- CoMn2O6 [C2/m]: r2SCAN+U+rVV10 elastic constant (C46) 53.9 GPa
- 2H ε-gallium selenide: r2SCAN + spin-orbit coupling undoped conductivity over relaxation time (a, 900 K) 0.00086 ×10¹⁸ per Ω m s, undoped conductivity over relaxation time (c, 900 K) 0.0016 ×10¹⁸ per Ω m s
- Sc₆C₂O₃N [#12]: r²SCAN mean Bader basin volume (Sc) 9.1 Å³, mean Bader basin volume (C) 15.7 Å³, mean Bader basin volume (O) 13.2 Å³, mean Bader basin volume (N) 14.1 Å³
- FeZr3F15 [R-3c]: r2SCAN+U and HSE06 static permittivity 11.0